DFT results

Within AM05, triclinic Cd$_{2}$Hg$_{4}$Se$_{3}$S$_{3}$ (No. 1) is found to have a cell volume (Z = 1) of 321.0 Å³.
Within HSEsol, orthorhombic Ca$_{2}$SnO$_{4}$ (No. 55) is found to have a volume of the unit cell of 177.4 Å³ and a number of atoms in the cell of 14.
Within PBEsol, tetragonal Ru$_{2}$ZnGe (No. 123) is found to have a unit cell volume of 53.28 Å³, a number of formula units Z of 1 and a volume per atom of 13.32 Å³.
tetragonal TaZrCrRu (No. 99) was studied in MACE-MPA-0 (machine-learned potential), where its cell volume equals 65.00 Å³, its number of atoms in the cell equals 4 and its volume per atom equals 16.25 Å³.
Within r2SCAN, Sr6ScGa(BO3)6 (R-3) is found to have a unit cell volume (hexagonal axes, Z = 3) of 1141 Å³ and a volume per atom of 11.89 Å³.
hexagonal HfW$_{17}$Se$_{36}$ (No. 187) was studied in HSE06+D3, where its volume of the conventional unit cell (Z = 1) equals 1029 Å³.
tetragonal HfO$_{2}$ (No. 137) was studied in WC, where its unit-cell volume equals 65.54 Å³ and its number of formula units Z equals 2.
orthorhombic Au$_{2}$PbPSb (No. 38) was studied in PBEsol, where its unit-cell volume equals 503.9 Å³ and its number of atoms in the cell equals 20.
tetragonal CsKMg$_{2}$P$_{2}$ (No. 99) was studied in vdW-DF2, where its unit cell volume equals 175.0 Å³ and its number of atoms in the cell equals 6.
Within r2SCAN, rhombohedral In$_{4}$GaSn$_{2}$ (No. 166) is found to have a conventional cell volume (hexagonal axes, 21 atoms) of 572.9 Å³.
Within PBE, rhombohedral InBP$_{2}$ (No. 160) is found to have a unit cell volume (hexagonal axes, Z = 3) of 221.9 Å³.
cubic ZrN was studied in r2SCAN+SOC, where its unit-cell volume (Z = 4) equals 96.45 Å³ and its volume per atom equals 12.06 Å³.
TlBiS2 (R-3m) was studied in BEEF-vdW, where its cell volume (hexagonal axes) equals 343.9 Å³, its number of atoms in the cell equals 12 and its volume per atom equals 28.66 Å³.
orthorhombic Ca$_{2}$Pt$_{2}$CoNiP$_{4}$ (No. 21) was studied in PBEsol, where its conventional cell volume (Z = 2) equals 302.6 Å³.
Within PBEsol+D3, B1 MgSe is found to have a volume of the unit cell (8 atoms) of 158.6 Å³ and a volume per atom of 19.82 Å³.
Within HSE06+D3, cubic CO$_{2}$ (No. 205) (remark: doubtful: two programs disagree under rVV10) is found to have a cell volume V (Z = 4) of 181.6 Å³.